First-principles data

| Formula | Symmetry | Case | Functional | Surface ionization energy [eV] |
|---|---|---|---|---|
| BeSnAsP | Cc | (010) surface | DFT (r2SCAN) | 5.24 |
| ScSbTe3 | Pnma | (001) facet | r2SCAN+rVV10 | 5.12 |
| HfMgO3 | R3c | (11-20) facet, terminated by half a layer of O, with O, half a layer of O and Mg2Hf2 beneath, from the bulk band edges | hybrid DFT (HSE06) | 8.27 |
| WO3 | R-3c | (10-11) facet, terminated by half a layer of O, with O and W beneath, from the bulk band edges | DFT (r2SCAN) | 9.22 |
| C20H26O16Zn2 | P-1 | (1-10) facet, terminated by HO (out of CH3O2), with H3O beneath, from the bulk band edges | hybrid DFT (HSE06) | 6.20 |
| RuYCaSrO6 | Pc | (011) facet, terminated by half a layer of Y, with O beneath, from the bulk band edges | hybrid DFT (HSE06) | 3.84 |
| InSnRbCl6 | P312 | (11-20) facet, 7.0 Å thin film | HISS | 7.81 |
| In3AsSe3 | R3m | (11-20) surface | r2SCAN+rVV10 | 4.85 |
| Zn3Se2S | Cc | (010) facet, Zn2SeS-terminated, with Zn2SeS beneath, from the bulk band edges | hybrid DFT (HSE06) | 6.40 |
| CuCd2GaS4 | Cm | (010) surface, 7.8 Å film | hybrid DFT (HSE06) | 5.85 |
| Al(OH)2Br·2H2O | C2/c | (100) facet, terminated by half a layer of H, with half a layer of H and O beneath, from the bulk band edges | r2SCAN+rVV10 | 6.56 |
| Ag5PO4Te | P4/nmm | (100) facet, terminated by 2 Ag, with O beneath, from the bulk band edges | DFT (r2SCAN) | 4.89 |